Simulation summary

Task: estimate the r2SCAN+rVV10 result for monolayer MoS2 on TaN(110).
Answer: unrelaxed work of separation 1.645 J/m², spacing 2.456 Å, work function of the contact 4.482 eV and change of vacuum level on adding the sheet 0.273 eV

Task: estimate the r2SCAN+rVV10 result for monolayer InSe on ZrC(100).
Answer: unrelaxed work of separation 0.552 J/m², spacing 2.971 Å, work function of the contact 4.124 eV and change of vacuum level on adding the sheet 0.085 eV

Q: What does r2SCAN+rVV10 give for 1L WSSe (S side down) contacted by Sb (011̄2)?
A: The unrelaxed work of separation is 0.345 J/m², the spacing is 3.51 Å, the work function of the contact is 4.29 eV and the change of vacuum level on adding the sheet is -0.586 eV.

Task: estimate the r2SCAN+rVV10 result for 1L BiOCl contacted by PdTe₂.
Answer: unrelaxed work of separation 0.219 J/m², spacing 3.381 Å, work function of the contact 4.790 eV and change of vacuum level on adding the sheet -0.035 eV

Q: What does r2SCAN+rVV10 give for 1L MoSe₂ contacted by TiC (100)?
A: The unrelaxed work of separation is 0.446 J/m², the spacing is 3.21 Å, the work function of the contact is 4.63 eV and the change of vacuum level on adding the sheet is -0.0633 eV.

Task: estimate the r2SCAN+rVV10 result for 1L PtTe₂ contacted by Re (0001).
Answer: unrelaxed work of separation 1.71 J/m², spacing 2.55 Å, work function of the contact 5.12 eV and change of vacuum level on adding the sheet -0.486 eV

Task: estimate the r2SCAN+rVV10 result for monolayer WSe2 on TiSe2.
Answer: unrelaxed work of separation 0.285 J/m², spacing 3.46 Å, work function of the contact 5.52 eV and change of vacuum level on adding the sheet -0.245 eV

Q: What does r2SCAN+rVV10 give for 1L SnO contacted by TaC (100)?
A: The unrelaxed work of separation is 0.715 J/m², the spacing is 2.984 Å, the work function of the contact is 3.624 eV and the change of vacuum level on adding the sheet is -0.179 eV.

Task: estimate the r2SCAN+rVV10 result for 1L MoS₂ contacted by Co (0001).
Answer: unrelaxed work of separation 1.291 J/m², spacing 2.177 Å, work function of the contact 5.176 eV and change of vacuum level on adding the sheet -0.301 eV

Q: What does r2SCAN+rVV10 give for 1L WSe₂ contacted by NiSi₂ (111)?
A: The unrelaxed work of separation is 0.358 J/m², the spacing is 3.22 Å, the work function of the contact is 4.64 eV and the change of vacuum level on adding the sheet is -0.214 eV.

Task: estimate the r2SCAN+rVV10 result for monolayer SnSe on Y(0001) (remark: the sheet didn't stay whole).
Answer: unrelaxed work of separation 3.695 J/m², work function of the contact 3.291 eV and change of vacuum level on adding the sheet 1.185 eV

Task: estimate the r2SCAN+rVV10 result for 1L WSe₂ contacted by TiN (100).
Answer: unrelaxed work of separation 0.749 J/m², spacing 2.94 Å, work function of the contact 2.81 eV and change of vacuum level on adding the sheet 0.891 eV